Calculated properties

Compound & Symmetry & Method & Theoretical bandgap energy [eV] \\
\hline
Pb3ZrTi2O9 & Cm & DFT-HSE06 & 3.43 \\
Al5As3Se3 & Pmm2 & DFT-HSE06 & 2.07 \\